First-principles data

Calculations on MoCs<sub>3</sub>O<sub>3</sub>H<sub>3</sub> (space group R3) (+2% uniaxial strain along [1-100]) with r2SCAN0 (remark: doubtful: the cells may differ in a second way, such as a distortion that only some of them made, so their differences needn't come from the stated change) yield a theoretical E<sub>g</sub> of 5.06 eV.

With HSE, we obtain for Ir<sub>3</sub>Si<sub>2</sub>Al (space group P4/mmm) a formation energy from the elements of -0.71 eV atom⁻¹.

With HSE, we obtain for NaLiTlSb (space group P4/nmm) a theoretical lowest direct bandgap of 0.89 eV.

With r2SCAN+rVV10, we obtain for Hg<sub>2</sub>BaK<sub>2</sub>Se<sub>4</sub> (space group C2/m) an energy above the ground-state hull of 30 meV per atom, an E<sub>coh</sub> of 2.95 eV atom⁻¹, a density ρ of 5.52 g/cc and a ΔE<sub>f</sub> with SOC of -1.138 eV atom⁻¹.